Calculated properties

When Ti$_9$Au$_2$C$_6$Cl$_4$ (0001) (P$\bar{3}$1m) is calculated with DFT-r2SCAN, the adsorption energy of intact H$_2$O (r²SCAN) is -0.34 eV.
When CaIn$_2$Bi (111) (P4/mmm) is calculated with DFT-r2SCAN, the adsorption energy of intact H$_2$O (r²SCAN) is -0.77 eV.